PBE predicts that trigonal Mn2Hg2SeTe3 (P3m1) has a unit cell volume of 231.8 Å³ and a number of atoms in the cell of 8. HSE06 gives monoclinic La3CN (C2/m) a cell volume of 472.4 Å³ and a number of formula units Z of 4. r2SCAN predicts that rhombohedral Mn3Ge2 (R-3m) has a volume of the unit cell (hexagonal axes, Z = 6) of 452.4 Å³. r2SCAN predicts that TiSnO3 (P6322) has a unit-cell volume of 321.8 Å³ and a number of formula units Z of 4. r2SCAN predicts that rhombohedral AlAuTe2 (R-3m) has a volume of the conventional unit cell (hexagonal axes, Z = 3) of 290.6 Å³. WC gives cubic In6Ti (Fm-3m) a volume of the conventional unit cell of 657.7 Å³ and a number of atoms in the cell of 28. PBE predicts that velikite (SnHgCu2S4) has a unit cell volume of 351.8 Å³ and a number of atoms in the cell of 16. SevenNet-l3i5 (machine-learned potential) gives tetragonal SnAg2MgTe4 (I-42m) a volume of the conventional unit cell (Z = 2) of 551.9 Å³.